Calculated properties

We ran GGA-PBEsol on Pt$_2$Ge in I4/mmm and found that its net magnetization is 0.0 Bohr magnetons per atom.
We ran PET-OMat-S (machine-learned potential) on rocksalt strontium selenide and found that its lattice thermal conductivity (κ$_{xx}$ + κ$_{yy}$ + κ$_{zz}$)/3 at 300 K is 12.09 W/m-K and its directionally averaged lattice thermal conductivity at 300 K without isotope scattering is 12.81 W/m-K.